Computed values

Formula  Symmetry  Functional  Remark  Total spin moment per formula unit [μB]
TiFeCuIn  F-43m, no. 216  DFT (r2SCAN)  not the ground state; doubtful  1.47
Mg₄Mo₂O₉  C2/c, no. 15  hybrid DFT (HSE06)  the magnetic order is undecided  2.00
RbBa₄TaNb₁₂O₂₂  I4mm, no. 107  DFT (r2SCAN)  -  0.00
Sc3Mo2Si3  P63/mcm  DFT (r2SCAN)  -  0.00
FeVO₄  Cc, no. 9  hybrid DFT (HSE06)  -  0.00
BaFe2O6  P-31m  LAK  not the ground state  6.02
Bi₂Sb₂TeSe₅  P2₁/m, no. 11  r²SCAN+rVV10  -  0.00
CsMn(SeO₄)₂  C2/m, no. 12  DFT (r2SCAN)  -  0.00
AgAl₃As₂Se₂  C2, no. 5  hybrid DFT (HSE06)  -  0.00
CaVCo3B  P6/mmm  DFT-PBE  -  0.00
BiSiTe3  R-3  HSE06+D3  -  0.00
TiVO3  R3c  DFT-PBEsol  -  0.00
FrGdZnTe₃  Cmcm, no. 63  r²SCAN+rVV10  -  0.00
Y2MnS4  Cmc21  DFT (r2SCAN)  -  0.00
CrVO4-type GaPO₄  -  hybrid DFT (HSE06)  -  0.00
Y6MnAs2  P-62m  r²SCAN+rVV10  -  1.40